At the DFT (r2SCAN) level, La₄Ag₄O₉ (No. 8) shows a conventional cell volume of 610.0 Å³ and a number of formula units Z of 2.
According to r2SCAN+U, RhTiCl₆ (No. 5) has a unit cell volume of 768.0 Å³ and a number of atoms in the cell of 32.
At the SevenNet-l3i5+D3(BJ) (machine-learned potential) level, double perovskite Cs₂AgAuCl₆ (No. 139) shows a unit-cell volume (Z = 2) of 590.7 Å³.
According to MACE-MPA-0 (machine-learned potential), SrBaHfVO₆ (No. 216) has a unit cell volume (Z = 4) of 537.4 Å³.
At the GFN1-xTB (tight binding) level, ordered WS₁.₂₅Se₀.₇₅ (No. 156) shows a unit-cell volume (12 atoms) of 211.7 Å³ and a volume per atom of 17.64 Å³.
According to revTPSS, Hf₃Si₂ (No. 127) has a cell volume V (10 atoms) of 176.0 Å³ and a volume per atom of 17.60 Å³.
According to MACE-MPA-0 (machine-learned potential), V₂Co₄PtGeSi₄ (No. 107) has a cell volume V of 283.0 Å³ and a number of atoms in the cell of 24.
According to DFT (r2SCAN), CdTiO3 (R3c) has a volume of the conventional unit cell (hexagonal axes, Z = 6) of 339.3 Å³.
At the DFT (LDA) level, TiAg (No. 123) shows a cell volume V (Z = 1) of 31.64 Å³.
At the PET-OMAD-S (machine-learned potential) level, LaCu₂Ag₂Si₂ (No. 10) shows a unit cell volume (7 atoms) of 117.2 Å³.
At the r2SCAN+U level, Bi2FeAlO6 (R3) shows a volume of the conventional unit cell (hexagonal axes, 30 atoms) of 356.4 Å³ and a volume per atom of 11.88 Å³.
At the DFT-PBEsol level, Ba₂TiSnO₆ (No. 25) shows a cell volume of 133.6 Å³ and a number of formula units Z of 1.
At the PET-OMat-S (machine-learned potential) level, MgPb₂Hg₂Te₅ (No. 44) shows a cell volume V of 819.8 Å³ and a number of formula units Z of 2.
At the DFT (r2SCAN) level, Zr₇N₈ (No. 2) shows a unit cell volume (15 atoms) of 189.8 Å³ and a volume per atom of 12.65 Å³.
According to PET-OMat-S (machine-learned potential), InVC₂ (No. 160) has a unit cell volume (hexagonal axes, Z = 3) of 169.4 Å³.
According to DFT-PBEsol, Ga3AlAs2N2 (Pm) has a unit cell volume of 129.3 Å³, a number of formula units Z of 1 and a volume per atom of 16.16 Å³.